Calculated properties

Measurements on AgAlS2 (I-42d) find a refractive index of 2.3 (chalcopyrite). chalcopyrite silver aluminum sulfide was studied in an independent-particle absorption spectrum (r²SCAN+rVV10, shifted to HSE06's gap), where its calculated optical absorption edge minus bandgap equals 0.18 eV, its optical anisotropy Δn (589 nm) equals 0.066 and its optical constant n at 589 nm equals 2.37.
MoV3O6 in R3, no. 146 (gap: own, wavelength: 589, thickness: 50) was studied in DFT-r2SCAN, where its calculated optical absorption edge minus bandgap equals 0.22 eV, its optical constant n at 589 nm equals 2.36 and its optical anisotropy Δn (589 nm) equals 0.850.
MoTe2O7 in P21/c, no. 14 was studied in an independent-particle absorption spectrum (r²SCAN+rVV10, shifted to HSE06's gap), where its calculated optical absorption edge minus bandgap equals 0.08 eV, its optical anisotropy Δn (589 nm) equals 0.105 and its optical constant n at 589 nm equals 2.27.
aluminum antimonate in P2/c, no. 13 was studied in an independent-particle absorption spectrum (r²SCAN, shifted to G0W0's gap), where its calculated optical absorption edge minus bandgap equals 0.09 eV, its optical anisotropy Δn (589 nm) equals 0.041 and its optical constant n at 589 nm equals 1.85.